| formula | symmetry | method | L* | colour parameter a* | CIELAB b* (+ yellow, − blue) | chroma C* |
|---|---|---|---|---|---|---|
| Y-Cu-Ga compound YCuGa₂ | Cmmm | DFT (r2SCAN) | 72 | 5 | 3 | 6 |